First-principles data

Task: estimate the optB88-vdW result for NaAl11O17 (space group P63/mmc).
Answer: unit-cell volume 625.2 Å³ and number of formula units Z 2

Task: estimate the DFT-r2SCAN result for NaAgCl<sub>2</sub> (space group P3m1, No. 156).
Answer: unit-cell volume (Z = 3) 258.7 Å³

Task: estimate the DFT-r2SCAN result for TaPdNi<sub>2</sub>Ge<sub>2</sub> (space group P4mm, No. 99).
Answer: unit-cell volume 83.80 Å³, number of formula units Z 1 and volume per atom 13.97 Å³

Q: What does DFT-r2SCAN give for Pr<sub>2</sub>Zr<sub>2</sub>O<sub>5</sub>S<sub>2</sub> (space group I4/mmm, No. 139) (remark: doubtful: the cell isn't fully relaxed)?
A: The unit-cell volume (22 atoms) is 386.8 Å³.

Task: estimate the DFT-HSE06 result for Cd<sub>3</sub>Zn<sub>2</sub>S<sub>3</sub>Se<sub>2</sub> (space group Imm2, No. 44).
Answer: unit-cell volume 488.7 Å³, number of formula units Z 2 and volume per atom 24.43 Å³

Task: estimate the DFT-PBEsol result for Pd2CuSn (space group P21/m).
Answer: unit-cell volume (8 atoms) 121.3 Å³

Q: What does DFT-PBE give for RuAl<sub>5</sub>Cu (space group P-6m2, No. 187) (remark: doubtful: the k-mesh, or the interpolation on it, may be too coarse)?
A: The unit-cell volume is 213.0 Å³ and the number of formula units Z is 2.

Task: estimate the MACE-MPA-0 (machine-learned potential) result for BeMg3S4 (space group I-42m).
Answer: unit-cell volume 330.8 Å³ and number of formula units Z 2